Computed values

Formula & Space group & Functional & Result \\
\hline
SnCs$_2$P$_2$Se$_6$ & P2$_1$/c & r2SCAN0 & cell volume V (Z = 4) 1521 Å³ \\
CdMnTe2 & Cm & DFT-r2SCAN & cell volume V 266.7 Å³; number of atoms in the cell 8 \\
ScHfTi2N4 & P2/m & MS0 & cell volume V (Z = 1) 83.71 Å³ \\
La$_2$SeO$_5$ & Aem2 & SevenNet-l3i5+D3(BJ) (machine-learned potential) & cell volume V (Z = 8) 1065 Å³ \\
MgCN$_2$ & P6$_3$/mmc & DFT-HSE06 & cell volume V 87.20 Å³; number of atoms in the cell 8; volume per atom 10.90 Å³ \\
InRhSc$_4$ & P4/mmm & DFT-PBEsol & cell volume V (6 atoms) 124.2 Å³ \\
SrCl2 & P-3m1 & vdW-DF3-opt2 & cell volume V 92.88 Å³; number of formula units Z 1 \\
Heusler Ga$_2$IrLi & - & PET-OMat-S (machine-learned potential) & cell volume V 227.3 Å³; number of atoms in the cell 16 \\
Ba$_2$GeO$_4$ & I4/mmm & DFT-PBEsol & cell volume V 204.4 Å³; number of formula units Z 2 \\
V$_2$Nb$_2$Zr$_3$HfN$_8$ & P1 & DFT-PBEsol & cell volume V (16 atoms) 172.2 Å³ \\
TiTaCrCo & F-43m & DFT-r2SCAN & cell volume V (Z = 4) 221.0 Å³; volume per atom 13.81 Å³ \\
WMn6Al & Pmmm & DFT-r2SCAN & cell volume V 115.7 Å³; number of formula units Z 1 \\